{"compound": "In2Cu2PdCoZr2", "space_group": "P-4m2", "method": "r2SCAN", "shear modulus [GPa]": 55.9, "Young's modulus [GPa]": 147, "Poisson ratio": 0.32, "density [g/cm³]": 8.80, "hydrostatic bulk modulus [GPa]": 135, "universal anisotropy index": 1.1}
{"compound": "LiHgTl3Sb4", "space_group": "P-43m", "method": "r²SCAN+rVV10", "density [g/cm³]": 7.36, "energy above competing phases [meV/atom]": 127, "cohesive energy [eV/atom]": 2.27, "states at Fermi level [per eV per atom]": 0.08}
{"compound": "Au4Ag5Ca2", "space_group": "Fmmm", "method": "r2SCAN", "formation energy [eV per atom]": -0.32}
{"compound": "Am2Fr5S4ICl8", "space_group": "Immm", "method": "r²SCAN+rVV10", "magnetic moment [μB per atom]": 0.00}